Computed values

We ran rVV10 on GeBi2Ga2Te7 (P-3m1) and found that its conventional cell volume is 380.0 Å³, its number of formula units Z is 1 and its volume per atom is 31.67 Å³.

When Tl2RhW3O12 (C2/m) is calculated with r2SCAN, the conventional cell volume is 536.0 Å³ and the number of formula units Z is 2.

We ran SevenNet-l3i5 (machine-learned potential) on zincblende aluminium phosphide and found that its volume of the unit cell (Z = 4) is 166.4 Å³.

When RbMnPaS3 (Cmcm) is calculated with r2SCAN+rVV10, the cell volume V (Z = 4) is 608.2 Å³.

We ran PBEsol on diamond cubic tin and found that its cell volume V is 279.9 Å³ and its number of atoms in the cell is 8.

When Sr3PtN2S2 (Pm) is calculated with r2SCAN, the unit-cell volume (Z = 10) is 1991 Å³.

We ran PET-OMat-S (machine-learned potential) on Zn2Si2As3P (C2) and found that its cell volume V is 343.3 Å³ and its number of formula units Z is 2.

We ran r2SCAN on Sc3NiAs2 (Pnma) and found that its cell volume is 434.4 Å³ and its number of formula units Z is 4.

We ran r2SCAN+U on ZnRuO4 (P2/c) and found that its cell volume (Z = 2) is 127.6 Å³.

We ran PBEsol on Ga2Sn2Bi (I4/mmm) and found that its volume of the unit cell is 245.3 Å³ and its number of formula units Z is 2.

We ran PET-OMat-S (machine-learned potential) on Ag3Ga (Pm-3m) and found that its cell volume V is 70.09 Å³ and its number of formula units Z is 1.

We ran PET-OMAD-S (machine-learned potential) on Hf5NbAl2C4 (P3m1) and found that its unit cell volume (Z = 1) is 176.2 Å³.